Calculated properties

Task: estimate the r²SCAN result for Hg₃KRb₄F₁₂ [Im3̄m].
Answer: unit cell volume 768.8 Å³, number of atoms in the cell 40 and volume per atom 19.22 Å³

Q: What does rigid-ion Morse (force field) give for Zn₅MgO₆ [Cm]?
A: The unit cell volume is 280.8 Å³ and the number of formula units Z is 2.

Q: What does r²SCAN give for Hf₂MgN₃ [Pnma]?
A: The unit cell volume is 268.8 Å³ and the number of formula units Z is 4.

Task: estimate the r²SCAN result for Ni₃TlS₃ [R3̄].
Answer: unit cell volume (hexagonal axes) 786.7 Å³, number of formula units Z 6 and volume per atom 18.73 Å³

Q: What does r²SCAN give for Sc2AuIn [P4/mmm]?
A: The unit cell volume (4 atoms) is 83.64 Å³.

Task: estimate the GGA-PBE result for PrAsOS₂ [P2₁/c].
Answer: unit cell volume 460.0 Å³, number of atoms in the cell 20 and volume per atom 23.00 Å³

Q: What does GGA-PBEsol give for HgCdS₂ [Ima2]?
A: The unit cell volume is 803.2 Å³ and the number of formula units Z is 8.

Q: What does GGA-PBEsol give for ZrHfCO [R3m]?
A: The unit cell volume (hexagonal axes) is 147.7 Å³ and the number of formula units Z is 3.

Task: estimate the MACE-MPA-0 (machine-learned potential) result for AgPSe2 [C2/m] (remark: doubtful: it relaxed to a cell whose proportions differ from the given one's by over 8%).
Answer: unit cell volume 386.3 Å³ and number of formula units Z 4

Q: What does GFN1-xTB (tight binding) give for AlGa₄In₂P₇ [Imm2]?
A: The unit cell volume (Z = 2) is 646.6 Å³ and the volume per atom is 23.09 Å³.

Q: What does r²SCAN give for AlZn₂KS₄ [I4̄2m]?
A: The unit cell volume is 353.4 Å³ and the number of atoms in the cell is 16.

Task: estimate the r²SCAN result for Zn₃Ag₂ [R3̄m].
Answer: unit cell volume (hexagonal axes, Z = 3) 228.6 Å³

Q: What does GGA-PBE give for ZrCS [C2/m]?
A: The unit cell volume (12 atoms) is 181.7 Å³.

Q: What does GGA-PBEsol give for PbZnTe₂ [P4/mmm]?
A: The unit cell volume (Z = 1) is 114.0 Å³.

Q: What does PBE+D3(BJ) give for BiSb3Te6 [Cm]?
A: The unit cell volume is 640.2 Å³, the number of formula units Z is 2 and the volume per atom is 32.01 Å³.

Q: What does r²SCAN give for Zr2TiN4 [Fd-3m]?
A: The unit cell volume (Z = 8) is 715.1 Å³.

Q: What does r²SCAN give for GdCoGa2 [Cmmm]?
A: The unit cell volume (Z = 4) is 290.2 Å³ and the volume per atom is 18.14 Å³.

Task: estimate the LDA+SOC result for LiYSTe [P3m1].
Answer: unit cell volume (4 atoms) 99.59 Å³

Task: estimate the r²SCAN result for ReB2-type manganese diboride [P6₃/mmc].
Answer: unit cell volume (6 atoms) 46.14 Å³

Task: estimate the GGA-PBE result for AuRuMn₂Mg₂ [P6₂22].
Answer: unit cell volume (Z = 3) 323.8 Å³

Task: estimate the RPBE result for double hexagonal close-packed lanthanum.
Answer: unit cell volume (4 atoms) 156.5 Å³

Task: estimate the r²SCAN result for TaNiSr₂O₆ [R3̄].
Answer: unit cell volume (hexagonal axes, Z = 6) 722.4 Å³ and volume per atom 12.04 Å³

Task: estimate the r²SCAN result for AuK₂O₂ [I4/mmm].
Answer: unit cell volume 207.6 Å³ and number of atoms in the cell 10

Q: What does SevenNet-0 (machine-learned potential) give for Sr2IrO4 [P2/m]?
A: The unit cell volume is 120.4 Å³ and the number of atoms in the cell is 7.